DFT results

Crystal & Symmetry & System & Theory & Result \\
\hline
In3TlS3 & #58 & temperature: 300 & Boltzmann equation in r²SCAN+rVV10 & isotropic average of the lattice thermal conductivity tensor at room temperature (Boltzmann transport, r2SCAN meta-GGA) 1.14 W m⁻¹ K⁻¹; average phonon broadening relative to mode frequency at room temperature from the BTE with the r2SCAN functional 2.51 %; fractional contribution of intermode tunnelling to κph at room temperature from the phonon Boltzmann equation in r2SCAN 10.62 % \\
AgPdY2 & #225 & - & r²SCAN+rVV10 & electronic DOS in a window of about ±0.2 eV centered on the Fermi energy 0.657 states/eV per atom; mean Fermi speed 5.770 10⁵ m/s \\